DFT results

[r2SCAN] tetragonal lead gold indium selenide (PbAu8In7Se16) [No. 81]: cell volume = 1872 Å³, number of formula units Z = 2, volume per atom = 29.25 Å³